DFT results

crystal	space group	theory	result
Cs2CaBr4	I4/mmm, #139	r²SCAN	volume of the unit cell (14 atoms) 582.7 Å³; volume per atom 41.62 Å³
elemental silicon-III	-	GGA-PBE	volume of the unit cell (16 atoms) 295.1 Å³; volume per atom 18.44 Å³
Nb3AlC2	P63/mmc, #194	r²SCAN	volume of the unit cell 161.2 Å³; number of atoms in the cell 12; volume per atom 13.43 Å³
Hf3Pt2NiGe3	P3m1, #156	GGA-PBEsol	volume of the unit cell 163.0 Å³; number of atoms in the cell 9